Computed values

Within r2SCAN, La2MgPt3Sn4 [P-4m2] is found to have a magnitude of CQ(Mg) of 3.84 MHz and a highest NQR transition frequency for Mg of 1.15 MHz.